Computed values

Compound & Symmetry & Theory & Result \\
\hline
TiTa$_2$Mo$_3$ & P4/mmm & r2SCAN+SOC & unit cell volume (6 atoms) 98.06 Å³ \\
Hf$_3$PtZn$_2$ & P$\bar{3}$m1 & PET-OMat-S (machine-learned potential) & unit cell volume (Z = 1) 109.2 Å³ \\
zinc-blende CdSe & F-43m & r2SCAN+rVV10 & unit-cell volume 227.1 Å³; number of formula units Z 4 \\
ordered In$_{0.5}$Al$_{1.5}$BP$_3$ & P3m1 & r2SCAN+D4 & cell volume V (12 atoms) 217.6 Å³ \\
K$_2$AcScTe$_4$ & P2/m & r2SCAN+rVV10 & volume of the conventional unit cell (Z = 1) 292.9 Å³; volume per atom 36.61 Å³ \\
K3NaOs2O9 & P63/mmc & r2SCAN & unit-cell volume (30 atoms) 442.2 Å³ \\
TaWS4 & P-6m2 & PBE+D3(BJ) & cell volume 108.5 Å³; number of atoms in the cell 6 \\
ordered Ta$_{0.5}$Nb$_{0.5}$WS$_4$ & Pmm2 & r2SCAN+D4 & unit-cell volume (12 atoms) 228.1 Å³ \\
Te$_5$S & P1 & r2SCAN+D3(BJ) & unit cell volume (Z = 1) 197.6 Å³; volume per atom 32.94 Å³ \\
Tl$_2$Cu$_3$(SeO$_3$)$_6$ & P$\bar{1}$ & r2SCAN & unit-cell volume 419.9 Å³; number of atoms in the cell 29; volume per atom 14.48 Å³ \\
Li$_3$As & P6$_3$/mmc & r2SCAN & volume of the unit cell 127.6 Å³; number of atoms in the cell 8 \\
B2Al2AsPSb2 & R3m & PBEsol & volume of the conventional unit cell (hexagonal axes) 477.7 Å³; number of formula units Z 3 \\
LuPuSe$_2$ & R$\bar{3}$m & r2SCAN & cell volume (hexagonal axes, Z = 3) 287.2 Å³; volume per atom 23.93 Å³ \\
Sc$_8$ZrN$_6$ & R$\bar{3}$ & r2SCAN+rVV10 & volume of the conventional unit cell (hexagonal axes) 635.4 Å³; number of atoms in the cell 45 \\
NiCu$_2$Sn$_2$ & P$\bar{6}$m2 & r2SCAN-L & volume of the unit cell 82.76 Å³; number of formula units Z 1 \\
GdTaSi & P4/nmm & r2SCAN & cell volume (6 atoms) 126.1 Å³ \\
ScInAlN3 & Cc & PET-MAD-S 1.6+D3(BJ) (machine-learned potential) & unit cell volume 314.6 Å³; number of atoms in the cell 24 \\
rock-salt ZrC & Fm$\bar{3}$m & MS0 & conventional cell volume (8 atoms) 104.3 Å³ \\
Co$_2$Sn$_3$ & P6$_3$/mmc & r2SCAN & unit cell volume (Z = 2) 183.3 Å³ \\
PdNi3Sn4 & Pm & PBEsol & cell volume V 136.1 Å³; number of formula units Z 1; volume per atom 17.01 Å³ \\
Cd$_2$TiMnO$_6$ & P4/mmm & SevenNet-l3i5 (machine-learned potential) & unit-cell volume (10 atoms) 113.9 Å³; volume per atom 11.39 Å³ \\
RuO$_2$ & Pa$\bar{3}$ & PBE & cell volume V (Z = 4) 115.8 Å³ \\
ReCuAl & P4/nmm & r2SCAN+rVV10 & volume of the unit cell 78.72 Å³; number of atoms in the cell 6 \\
GeBi2Se2Te2 & I-4m2 & PBEsol & volume of the unit cell 421.3 Å³; number of atoms in the cell 14 \\
WSn$_3$S$_8$ & R$\bar{3}$m & PET-OMAD-S (machine-learned potential) & cell volume (hexagonal axes, 36 atoms) 831.6 Å³ \\
Sc$_4$HfN$_4$ & I4/m & PET-OMat-S (machine-learned potential) & volume of the unit cell (18 atoms) 232.7 Å³ \\
Zr$_2$TiTe$_3$ & P6$_3$/mmc & r2SCAN & unit cell volume (12 atoms) 286.9 Å³ \\
AlB$_4$N$_3$As$_2$ & R3m & r2SCAN & unit-cell volume (hexagonal axes, 30 atoms) 301.1 Å³ \\
KEuPd$_5$Ag$_5$ & Cmm2 & revPBE+U & unit-cell volume 509.8 Å³; number of formula units Z 2 \\
InGaN2 & P3m1 & PW91 & volume of the conventional unit cell 55.84 Å³; number of atoms in the cell 4 \\
RuAl2 & I4/mmm & r2SCAN & unit-cell volume (6 atoms) 82.23 Å³ \\
Ti$_4$CAs$_2$N & P$\bar{3}$m1 & mBEEF & conventional cell volume 102.7 Å³; number of formula units Z 1 \\